Computed values

- orthorhombic HfSn2GeO8 (Cmmm): GGA-PBEsol cell volume (Z = 2) 277.0 Å³
- ZrCuIn (F-43m): r²SCAN conventional cell volume (Z = 4) 238.8 Å³
- tetragonal Sr2NiZn3Ge4 (P-4m2): r²SCAN conventional cell volume (10 atoms) 194.5 Å³
- tetragonal MgBe2N2 (I4/mcm): r²SCAN+rVV10 volume of the unit cell 229.4 Å³, number of atoms in the cell 20